DFT results

1. CsCl-type LaIn: r²SCAN shortest La–In bond length 3.43 Å
2. 1T-HfS2 [P-3m1], uniaxial strain ∥ [1-100]: +3.6%: r2SCAN+D3(BJ) lowest zone-center optical phonon frequency (negative if imaginary) 145.3 1/cm, direction-averaged lattice contribution to the thermal conductivity at room temperature 11.99 W/m-K, phonon thermal conductivity perpendicular to the c-axis at room temperature 16.51 W/m-K, c-axis κ_lat at room temperature 2.971 W/m-K, lattice thermal conductivity (κxx + κyy + κzz)/3 at room temperature with one isotope per element 12.07 W/m-K
3. GeH3Cl [Cmc21]: HSE06 theoretical minimum direct band gap 6.02 eV
4. MoMnCo4 [F-43m]: r²SCAN imaginary dielectric function ε2 (interband only) at 0.5 eV 116, imaginary dielectric function ε2 (interband only) at 0.75 eV 79, imaginary dielectric function ε2 (interband only) at 1 eV 64, imaginary dielectric function ε2 (interband only) at 1.25 eV 35, imaginary dielectric function ε2 (interband only) at 1.5 eV 27, imaginary dielectric function ε2 (interband only) at 2 eV 29
5. SrPO3F [P21/c], (010) surface, outermost layer O, subsurface O, from the bulk band edges: HSE06 E_vac − E_CBM 1.13 eV
6. NbSi2 [Cmcm], -1.2% (001) biaxial strain: r²SCAN d_max from Nb to its first coordination shell 2.925 Å, lattice strain Δd/d0 of the (001) planes 0.737 %
7. MgCdHgSeTe2 [P1]: r²SCAN atomic volume 32.4 Å^3/atom
8. Hf2PdAl2 [P4/mbm]: r²SCAN resistivity–mean free path product along the worst axis 40.7 ×10⁻¹⁶ Ω m²
9. AlSc2In2N5 [Imm2]: HISS+SOC theoretical E_gap 3.38 eV
10. CoAu3 [Pm-3m]: PET-OMat-S (machine-learned potential) (remark: not the ground state) ΔHf 0.21 eV/atom
11. AgSe4 [P21/c]: r2SCAN+rVV10 perceptual lightness L* 79, color coordinate a* -2, b* coordinate in CIELAB colour space 13, CIELAB chroma C* 13
12. VWGe4 [C2/m]: r²SCAN atomic volume 14.8 Å^3/atom
13. monoclinic AlNbO4, (001) surface, outermost layer O, subsurface AlO: r²SCAN Δz of surface O (positive away from the slab center) -0.04 Å
14. PbMg3Ti4O12 [Im-3]: r²SCAN K0 207 GPa
15. HgNpGe2O8 [C2/m]: r²SCAN energy above hull (E_hull) 99 meV per atom, cohesive energy 4.81 eV/atom, volumetric mass density 5.89 g/cm3, formation energy with SOC -1.896 eV/atom
16. CsSiCl2F3 [R3]: r2SCAN+rVV10 volumetric mass density 2.92 g/cm3, energy relative to competing phases 39 meV per atom, cohesive energy 4.28 eV/atom
17. MgPtAu2O4 [P2/m]: r²SCAN hole effective mass along b 0.21 m_0, hole mass 2° off the a-axis 0.51 m_0, hole effective mass at 2° from the c* axis 1.6 m_0
18. Au3CuIn2 [P3m1]: optB88-vdW (remark: doubtful: it includes the strain energy of another functional's geometry) ΔHf 0.09 eV/atom
19. Sr2IrNbO6 [C2/m]: r2SCAN with spin–orbit coupling (remark: The undoped crystal's own electrons and holes change the coefficient by 10 μV/K or more up to 10¹⁸ per cm³ at 900 K, and the second set's often at heavier doping and lower temperature too. Those values hang on the gap, and on giving electrons and holes the same relaxation time. r2SCAN usually makes a gap too narrow. HSE06 gives these bands a gap of 2.55 eV) undoped electrical conductivity over relaxation time along the best-conducting direction at 900 K 0.0058 ×10¹⁸ per Ω m s, undoped electrical conductivity normalised by relaxation time τ (second principal axis, 900 K) 0.0029 ×10¹⁸ per Ω m s, electrical conductivity divided by relaxation time (undoped, third-best conducting axis, 900 K) 0.0028 ×10¹⁸ per Ω m s
20. ZnInGaO4 [R3m], Sb on In's site, in the growth that favours it most: r2SCAN with HSE06 band edges (remark: further charges may be stable) formation energy (charge +2, Fermi level at VBM) -4.60 eV
21. Ni(111) on TiN(110) (rock salt structure): r2SCAN+rVV10 interface separation energy 3.44 J m-2, Wad (capped at 2γ_metal) 3.44 J m-2, Young's contact angle 67 °, equilibrium interfacial distance d0 1.91 Å
22. Cd2GaSbO6 [R3]: r²SCAN r²SCAN energy gap without spin-orbit interaction 1.73 eV
23. Cu2ZnZrSe4 [I-42m]: r²SCAN volumetric mass density 5.391 g/cm3, mean nearest-neighbour distance 2.446 Å, cell length a 5.741 Å, unit cell dimension c 11.21 Å, average nearest-neighbor distance at the 4-coordinate Zr site 2.560 Å
24. YPt2Si [Cmcm]: r²SCAN atomic volume 17.3 Å^3/atom
25. C5H9N3 [P21/c]: r2SCAN+rVV10 2p-projected electron count per C site in the occupied bands 2.7, mean energy of the filled carbon 2p states measured from the valence band edge -5.76 eV, 1s-projected electron count per H site in the occupied bands 0.7, mean energy of the filled hydrogen 1s states measured from the valence band edge -6.10 eV, 2p-projected electron count per N site in the occupied bands 3.7, mean energy of the filled nitrogen 2p states measured from the valence band edge -4.40 eV
26. Sr2GaAlSe5 [Cmc21], Pr dopant on a Sr site, 4a site at (0, 0.12, 0.38): r2SCAN+rVV10 with HSE06 band edges (remark: 4f levels left out) trap level Et − Ev (1+/0) 2.24 eV, trap depth Ec − Et (1+/0) 0.03 eV
27. Sr4O3F2 [C2/m]: r²SCAN principal EFG component Vzz at the F site 0.41 ×10²¹ V/m², asymmetry parameter η of the F EFG tensor 0.67
28. Sr5Bi3O [I4/mcm]: HSE06 theoretical E_gap 0.13 eV
29. Bi2Sb2Te3 [R-3m]: r2SCAN+rVV10 atomic volume 33.4 Å^3/atom
30. Cs2Fe2P3O8F7 [Aea2]: HSE06 theoretical minimum direct band gap 4.21 eV
31. Hg3H2As2O8 [C2/c]: r2SCAN+rVV10 and r2SCAN electron Fröhlich coupling constant 2.61, electron polaron binding energy Ep 108 meV, polaron-renormalized electron effective mass 1.2 m_0, Fröhlich polaron coupling constant for holes 3.56, hole polaron stabilization energy 152 meV, m_pol (holes) 3.3 m_0
32. CaAg6Ge2 [P4/mmm], -2% (001) biaxial strain: HSE06 atomic volume 19.1 Å^3/atom